DFT results

[PBEsol] In₂NAs [R3m]: cell volume (hexagonal axes) = 255.3 Å³, number of atoms in the cell = 12
[r2SCAN] LiNiH₂ [P4/mmm]: cell volume = 28.40 Å³, number of formula units Z = 1, volume per atom = 7.100 Å³
[r2SCAN] CoNi2Al4 [R-3m]: cell volume (hexagonal axes, Z = 3) = 269.1 Å³
[r2SCAN] BaPtO₂ [Cmcm]: cell volume (16 atoms) = 292.3 Å³
[PBEsol] orthorhombic LaInO₃: cell volume = 278.6 Å³, number of formula units Z = 4
[EAM (force field)] Ta5Co [Cmmm]: cell volume = 202.7 Å³, number of formula units Z = 2, volume per atom = 16.90 Å³
[PBEsol] YZn₂Al₂ [I4/mmm]: cell volume (10 atoms) = 178.4 Å³
[PBEsol] Ta2V [P4/nmm]: cell volume = 97.09 Å³, number of atoms in the cell = 6, volume per atom = 16.18 Å³
[r2SCAN] HfFe₆Ge₆ [Immm]: cell volume = 359.6 Å³, number of formula units Z = 2, volume per atom = 13.83 Å³
[r2SCAN] ScZr₄Sn [Cmmm]: cell volume (Z = 2) = 275.2 Å³
[LDA] ordered Sn₀.₅Ge₀.₅ [P6₃/mmc]: cell volume = 91.19 Å³, number of atoms in the cell = 4
[PBE] NaNbO₃ [R3c]: cell volume (hexagonal axes, 30 atoms) = 369.5 Å³
[r2SCAN] AuAg [P2₁/m]: cell volume (Z = 2) = 69.81 Å³
[r2SCAN] VCo₃ [P6₃/mmc]: cell volume (Z = 6) = 251.9 Å³, volume per atom = 10.50 Å³
[rev-vdW-DF2] BiSbAs₂Se₂ [C2/m]: cell volume = 656.6 Å³, number of formula units Z = 4
[r2SCAN] Ba6Si [P21/m]: cell volume (Z = 8) = 3067 Å³